First-principles data

## Cu2 La2 Si3 (No. 63)
DFT-r2SCAN results
ratio of absorption cross-section to particle volume for a small sphere suspended in water at wavelengths of 400 to 700 nm: 13 μm²/μm³
ratio of absorption cross-section to particle volume for a small sphere suspended in water at wavelengths of 700 to 1350 nm: 4.6 μm²/μm³

## Au3 Ba1 La1 (No. 63)
DFT-r2SCAN results
ratio of absorption cross-section to particle volume for a small sphere suspended in water at wavelengths of 400 to 700 nm: 27 μm²/μm³
ratio of absorption cross-section to particle volume for a small sphere suspended in water at wavelengths of 700 to 1350 nm: 7.6 μm²/μm³

## Ag5 Al6 (No. 12)
DFT-r2SCAN results
ratio of absorption cross-section to particle volume for a small sphere suspended in water at wavelengths of 400 to 700 nm: 7.3 μm²/μm³
ratio of absorption cross-section to particle volume for a small sphere suspended in water at wavelengths of 700 to 1350 nm: 2.0 μm²/μm³

## La2YAs3 (I4/mmm)
r²SCAN+rVV10 results
ratio of absorption cross-section to particle volume for a small sphere suspended in water at wavelengths of 400 to 700 nm: 10 μm²/μm³
ratio of absorption cross-section to particle volume for a small sphere suspended in water at wavelengths of 700 to 1350 nm: 4.3 μm²/μm³

## Sr2AgZn (P4/mmm)
DFT-r2SCAN results
ratio of absorption cross-section to particle volume for a small sphere suspended in water at wavelengths of 400 to 700 nm: 37 μm²/μm³
ratio of absorption cross-section to particle volume for a small sphere suspended in water at wavelengths of 700 to 1350 nm: 7.7 μm²/μm³

## Cu4 Si6 Zr3 (No. 139)
DFT-r2SCAN results
ratio of absorption cross-section to particle volume for a small sphere suspended in water at wavelengths of 400 to 700 nm: 13 μm²/μm³
ratio of absorption cross-section to particle volume for a small sphere suspended in water at wavelengths of 700 to 1350 nm: 4.4 μm²/μm³

## Ca2 Ga4 Ir1 Zn3 (No. 115)
DFT-r2SCAN results
ratio of absorption cross-section to particle volume for a small sphere suspended in water at wavelengths of 400 to 700 nm: 19 μm²/μm³
ratio of absorption cross-section to particle volume for a small sphere suspended in water at wavelengths of 700 to 1350 nm: 4.4 μm²/μm³

## Fe3 Ge1 (No. 139)
DFT-r2SCAN results
ratio of absorption cross-section to particle volume for a small sphere suspended in water at wavelengths of 400 to 700 nm: 16 μm²/μm³
ratio of absorption cross-section to particle volume for a small sphere suspended in water at wavelengths of 700 to 1350 nm: 5.9 μm²/μm³